When BaZrN2 in No. 129 (temperature: 300) is calculated with PET-OMAD, anharmonic (SCPH), at 300 K, on a structure that the potential relaxed and DFT didn't, the MLIP-based SCPH volume V at T = 300 K is 18.01 Å³ per atom and the vibrational entropy at 300 K from SCPH with a machine-learning potential is 104.0 J/(mol K).
When Sr2CaPd7B2 in No. 166 is calculated with r²SCAN, the energy above the convex hull is 20 meV per atom, the cohesive energy is 4.52 eV atom⁻¹, the total DOS at the Fermi energy is 0.18 per eV per atom, the Sommerfeld constant without mass enhancement is 5.0 mJ/(mol K²) and the crystallographic density Dx is 7.87 g/cm^3.
When AcSbS in No. 129 is calculated with r2SCAN+rVV10, the cohesive energy is 5.11 eV atom⁻¹, the total DOS at the Fermi energy is 0.09 per eV per atom, the Sommerfeld constant without mass enhancement is 0.60 mJ/(mol K²), the crystallographic density Dx is 7.41 g/cm^3 and the formation energy with SOC is -1.874 eV atom⁻¹.
When LaNi6Zn6 in No. 71 is calculated with r²SCAN, the energy above the convex hull is 54 meV per atom, the cohesive energy is 3.38 eV atom⁻¹, the total DOS at the Fermi energy is 0.48 per eV per atom, the Sommerfeld constant without mass enhancement is 14.7 mJ/(mol K²) and the crystallographic density Dx is 8.32 g/cm^3.